Calculated properties

formula & symmetry & system & method & result \\
\hline
Ni7Si3 & C2/m & (0 0 1) slab, NM calculation & DFT-r2SCAN & specific surface energy 2.08 J/m2 \\
Cu2NiSi & I-4m2 & - & DFT-r2SCAN & Cu 3d partial density of states at the Fermi level per eV per Cu atom 0.13; Ni 3d partial density of states at the Fermi level per eV per Ni atom 0.53; Si 3p partial density of states at the Fermi level per eV per Si atom 0.43 \\
MnCo8 & I4/mmm & - & r2SCAN+DMFT at 600 K with a fixed double counting, paramagnetic & PM-state E_gap (DMFT) 0.0 eV; largest instantaneous local magnetic moment along one axis from DMFT 3.13 μB; maximum single-axis long-lived local moment of the paramagnetic phase from DMFT 2.63 μB \\
V3Ru5CuGe & R3m & - & DFT-r2SCAN & heat of formation -0.34 eV/atom \\